DFT results

Within vdW-DF2, Va_Ge^× (site 2 of 2) in Rb3KZn2Ge2 (Pm) (32 atoms/cell) is found to have a net spin magnetisation per cell of 0.093 μB and a largest on-site spin moment of 0.003 μB.

Within r²SCAN, Cl_O in melilite-type Sr2MnGe2OS6 (substituted fraction x = 1/4) (remark: not the ground state) is found to have a net spin magnetisation per cell of 19 μB and a largest on-site spin moment of 4.278 μB.